With r²SCAN+rVV10, we obtain for MgSb2Se4 in C2/m an energy above the convex hull of 9 meV per atom, a cohesive energy E_c of 3.22 eV per atom, a theoretical density of 4.88 g/cc and a formation energy with SOC of -0.611 eV per atom.

Calculations on K₂PbNpSe₄ in P2/m, #10 with r²SCAN+rVV10 yield an energy above the convex hull of 0.0 meV per atom, a cohesive energy E_c of 3.99 eV per atom, a theoretical density of 5.74 g/cc and a formation energy with SOC of -1.368 eV per atom.

Calculations on Pb₂Cd(BO₃)₂ in C2/m, #12 with r²SCAN yield an energy above the convex hull of 44 meV per atom, a cohesive energy E_c of 5.17 eV per atom, a theoretical density of 7.55 g/cc and a formation energy with SOC of -1.819 eV per atom.

With r²SCAN+rVV10, we obtain for C₇H₆Cl₃NO in P2₁2₁2₁, #19 an energy above the convex hull of 325 meV per atom, a cohesive energy E_c of 4.59 eV per atom and a theoretical density of 1.71 g/cc.

Calculations on TlLu2F7 in Cmmm with r²SCAN yield an energy above the convex hull of 21 meV per atom, a cohesive energy E_c of 5.59 eV per atom, a theoretical density of 6.98 g/cc and a formation energy with SOC of -3.871 eV per atom.

With r²SCAN+rVV10, we obtain for C18H17F3N2 in P-1 an energy above the convex hull of 277 meV per atom, a cohesive energy E_c of 4.94 eV per atom and a theoretical density of 1.39 g/cc.

Calculations on C₆H₁₆Cl₂GeN₈ in C2/c, #15 with r²SCAN+rVV10 yield an energy above the convex hull of 288 meV per atom, a cohesive energy E_c of 4.01 eV per atom and a theoretical density of 1.81 g/cc.

Calculations on TiSnO4 in I-4m2 with r²SCAN yield an energy above the convex hull of 82 meV per atom, a cohesive energy E_c of 5.73 eV per atom, a theoretical density of 5.06 g/cc and a formation energy with SOC of -2.512 eV per atom.

With r²SCAN, we obtain for PbVSbO₆ in P312, #149 an energy above the convex hull of 75 meV per atom, a cohesive energy E_c of 4.86 eV per atom, a theoretical density of 6.42 g/cc and a formation energy with SOC of -1.809 eV per atom.

Calculations on spinel Y₂MgTe₄ with r²SCAN+rVV10 yield an energy above the convex hull of 12 meV per atom, a cohesive energy E_c of 4.42 eV per atom, a theoretical density of 4.86 g/cc and a formation energy with SOC of -1.476 eV per atom.

Calculations on Mg₃(TeO₃)₂Cl₂ in C2/m, #12 with r²SCAN+rVV10 yield an energy above the convex hull of 39 meV per atom, a cohesive energy E_c of 4.32 eV per atom, a theoretical density of 3.71 g/cc and a formation energy with SOC of -1.994 eV per atom.

Calculations on Cs₂NbCl₆ in I4/mmm, #139 with r²SCAN+rVV10 yield an energy above the convex hull of 0.0 meV per atom, a cohesive energy E_c of 3.86 eV per atom and a theoretical density of 3.55 g/cc.